Simulation summary

Sc2MgHf (R3m) | DFT (r2SCAN) | plasma energy: 2.28 eV | √⟨v_F²⟩: 2.15 ×10⁵ m/s | resistivity–mean free path product (ρλ): 23.0 ×10⁻¹⁶ Ω m² | min. plasma freq.: 1.14 eV | plasma frequency along the direction where it is highest: 2.67 eV | ρλ product along the best axis: 17.4 ×10⁻¹⁶ Ω m²
Nb$_5$Si$_4$ (P6$_3$/mcm) | DFT (r2SCAN) | plasma energy: 3.16 eV | √⟨v_F²⟩: 3.70 ×10⁵ m/s | resistivity–mean free path product (ρλ): 19.3 ×10⁻¹⁶ Ω m² | min. plasma freq.: 2.95 eV | plasma frequency along the direction where it is highest: 3.54 eV | ρλ product along the best axis: 16.1 ×10⁻¹⁶ Ω m²
GdPt$_2$Ge$_2$ (P4/nmm) | DFT (r2SCAN) | plasma energy: 3.95 eV | √⟨v_F²⟩: 4.69 ×10⁵ m/s | resistivity–mean free path product (ρλ): 16.0 ×10⁻¹⁶ Ω m² | min. plasma freq.: 2.78 eV | plasma frequency along the direction where it is highest: 4.42 eV | ρλ product along the best axis: 13.1 ×10⁻¹⁶ Ω m²
Sc$_3$PuS$_4$ (R-3m) | DFT (r2SCAN) | plasma energy: 3.80 eV | √⟨v_F²⟩: 3.74 ×10⁵ m/s | resistivity–mean free path product (ρλ): 17.0 ×10⁻¹⁶ Ω m² | min. plasma freq.: 2.39 eV | plasma frequency along the direction where it is highest: 4.34 eV | ρλ product along the best axis: 13.0 ×10⁻¹⁶ Ω m²
CrRhZnGa (F-43m) | DFT (r2SCAN) | plasma energy: 5.44 eV | √⟨v_F²⟩: 7.10 ×10⁵ m/s | resistivity–mean free path product (ρλ): 12.4 ×10⁻¹⁶ Ω m² | degree of transport spin polarisation: -16 %
Mg$_5$Pd$_4$In$_4$ (I4/m) | DFT (r2SCAN) | plasma energy: 5.24 eV | √⟨v_F²⟩: 8.34 ×10⁵ m/s | resistivity–mean free path product (ρλ): 16.3 ×10⁻¹⁶ Ω m² | min. plasma freq.: 4.58 eV | plasma frequency along the direction where it is highest: 6.36 eV | ρλ product along the best axis: 12.0 ×10⁻¹⁶ Ω m²
La$_4$CoN (C2/m) | r²SCAN+rVV10 | plasma energy: 2.23 eV | √⟨v_F²⟩: 2.71 ×10⁵ m/s | resistivity–mean free path product (ρλ): 29.0 ×10⁻¹⁶ Ω m² | min. plasma freq.: 1.91 eV | plasma frequency along the direction where it is highest: 2.53 eV | ρλ product along the best axis: 23.3 ×10⁻¹⁶ Ω m²
Ti$_2$PtGa$_2$ (P4/mbm) | DFT (r2SCAN) | plasma energy: 2.22 eV | √⟨v_F²⟩: 2.40 ×10⁵ m/s | resistivity–mean free path product (ρλ): 25.8 ×10⁻¹⁶ Ω m² | min. plasma freq.: 1.88 eV | plasma frequency along the direction where it is highest: 2.78 eV | ρλ product along the best axis: 17.8 ×10⁻¹⁶ Ω m²
SrRh$_2$Si (P6$_3$/mmc) | DFT (r2SCAN) | plasma energy: 3.19 eV | √⟨v_F²⟩: 4.33 ×10⁵ m/s | resistivity–mean free path product (ρλ): 22.6 ×10⁻¹⁶ Ω m² | min. plasma freq.: 2.58 eV | plasma frequency along the direction where it is highest: 4.15 eV | ρλ product along the best axis: 13.9 ×10⁻¹⁶ Ω m²
MoPd$_5$Zn$_4$ (P4/mmm) | DFT (r2SCAN) | plasma energy: 4.35 eV | √⟨v_F²⟩: 5.75 ×10⁵ m/s | resistivity–mean free path product (ρλ): 16.7 ×10⁻¹⁶ Ω m² | min. plasma freq.: 4.19 eV | plasma frequency along the direction where it is highest: 4.67 eV | ρλ product along the best axis: 15.0 ×10⁻¹⁶ Ω m²
Sc$_2$CrCo$_3$ (P6$_3$/mmc) | DFT (r2SCAN) | plasma energy: 2.62 eV | √⟨v_F²⟩: 2.18 ×10⁵ m/s | resistivity–mean free path product (ρλ): 17.4 ×10⁻¹⁶ Ω m² | min. plasma freq.: 2.03 eV | plasma frequency along the direction where it is highest: 2.86 eV | ρλ product along the best axis: 15.1 ×10⁻¹⁶ Ω m²
Ta3GaB2 (P63/mmc) | DFT (r2SCAN) | plasma energy: 3.41 eV | √⟨v_F²⟩: 4.88 ×10⁵ m/s | resistivity–mean free path product (ρλ): 22.9 ×10⁻¹⁶ Ω m² | min. plasma freq.: 3.26 eV | plasma frequency along the direction where it is highest: 3.71 eV | ρλ product along the best axis: 18.9 ×10⁻¹⁶ Ω m²
Y$_2$PdCu$_3$ (Pmm2) | DFT (r2SCAN) | plasma energy: 4.87 eV | √⟨v_F²⟩: 5.35 ×10⁵ m/s | resistivity–mean free path product (ρλ): 12.2 ×10⁻¹⁶ Ω m² | min. plasma freq.: 3.91 eV | plasma frequency along the direction where it is highest: 5.29 eV | ρλ product along the best axis: 10.4 ×10⁻¹⁶ Ω m²
NbVS5 (P21/m) | r²SCAN+rVV10 | plasma energy: 1.91 eV | √⟨v_F²⟩: 3.13 ×10⁵ m/s | resistivity–mean free path product (ρλ): 48.5 ×10⁻¹⁶ Ω m² | min. plasma freq.: 0.28 eV | plasma frequency along the direction where it is highest: 3.22 eV | ρλ product along the best axis: 17.3 ×10⁻¹⁶ Ω m²
Ca$_4$CuAu$_3$ (Pmm2) | DFT (r2SCAN) | plasma energy: 4.48 eV | √⟨v_F²⟩: 5.69 ×10⁵ m/s | resistivity–mean free path product (ρλ): 15.8 ×10⁻¹⁶ Ω m² | min. plasma freq.: 3.76 eV | plasma frequency along the direction where it is highest: 5.47 eV | ρλ product along the best axis: 11.1 ×10⁻¹⁶ Ω m²
MgIr5Al4 (P4/mmm) | DFT (r2SCAN) | plasma energy: 5.19 eV | √⟨v_F²⟩: 10.9 ×10⁵ m/s | resistivity–mean free path product (ρλ): 20.5 ×10⁻¹⁶ Ω m² | min. plasma freq.: 4.78 eV | plasma frequency along the direction where it is highest: 5.38 eV | ρλ product along the best axis: 18.8 ×10⁻¹⁶ Ω m²
Nb$_6$VW$_2$ (C2/m) | DFT (r2SCAN) | plasma energy: 6.19 eV | √⟨v_F²⟩: 4.68 ×10⁵ m/s | resistivity–mean free path product (ρλ): 6.48 ×10⁻¹⁶ Ω m² | min. plasma freq.: 5.40 eV | plasma frequency along the direction where it is highest: 7.39 eV | ρλ product along the best axis: 4.55 ×10⁻¹⁶ Ω m²
Y$_3$Sb$_2$Se (P-3m1) | r²SCAN+rVV10 | plasma energy: 3.65 eV | √⟨v_F²⟩: 7.05 ×10⁵ m/s | resistivity–mean free path product (ρλ): 26.6 ×10⁻¹⁶ Ω m² | min. plasma freq.: 3.04 eV | plasma frequency along the direction where it is highest: 3.91 eV | ρλ product along the best axis: 23.3 ×10⁻¹⁶ Ω m²
CaMg$_3$Zn$_3$ (P2$_1$/m) | DFT (r2SCAN) | plasma energy: 4.69 eV | √⟨v_F²⟩: 6.76 ×10⁵ m/s | resistivity–mean free path product (ρλ): 16.0 ×10⁻¹⁶ Ω m² | min. plasma freq.: 3.89 eV | plasma frequency along the direction where it is highest: 5.51 eV | ρλ product along the best axis: 12.4 ×10⁻¹⁶ Ω m²
Sc2ZrN2 (Immm) | DFT (r2SCAN) | plasma energy: 4.03 eV | √⟨v_F²⟩: 4.14 ×10⁵ m/s | resistivity–mean free path product (ρλ): 13.8 ×10⁻¹⁶ Ω m² | min. plasma freq.: 2.32 eV | plasma frequency along the direction where it is highest: 5.03 eV | ρλ product along the best axis: 9.88 ×10⁻¹⁶ Ω m²
HfTiSnC (P6$_3$mc) | DFT (r2SCAN) | plasma energy: 4.83 eV | √⟨v_F²⟩: 6.20 ×10⁵ m/s | resistivity–mean free path product (ρλ): 13.8 ×10⁻¹⁶ Ω m² | min. plasma freq.: 3.30 eV | plasma frequency along the direction where it is highest: 5.44 eV | ρλ product along the best axis: 11.0 ×10⁻¹⁶ Ω m²
V$_3$WMo$_8$ (Immm) | DFT (r2SCAN) | plasma energy: 6.75 eV | √⟨v_F²⟩: 7.23 ×10⁵ m/s | resistivity–mean free path product (ρλ): 8.39 ×10⁻¹⁶ Ω m² | min. plasma freq.: 6.64 eV | plasma frequency along the direction where it is highest: 6.83 eV | ρλ product along the best axis: 8.22 ×10⁻¹⁶ Ω m²
Ti$_2$CoIr$_2$AgAl$_2$ (P-4m2) | DFT (r2SCAN) | plasma energy: 3.37 eV | √⟨v_F²⟩: 3.33 ×10⁵ m/s | resistivity–mean free path product (ρλ): 14.9 ×10⁻¹⁶ Ω m² | min. plasma freq.: 3.32 eV | plasma frequency along the direction where it is highest: 3.47 eV | ρλ product along the best axis: 13.9 ×10⁻¹⁶ Ω m²
MgCr$_4$S$_8$ (R-3m) | DFT (r2SCAN) | plasma energy: 1.33 eV | √⟨v_F²⟩: 1.97 ×10⁵ m/s | resistivity–mean free path product (ρλ): 58.4 ×10⁻¹⁶ Ω m² | min. plasma freq.: 1.08 eV | plasma frequency along the direction where it is highest: 1.44 eV | ρλ product along the best axis: 50.6 ×10⁻¹⁶ Ω m²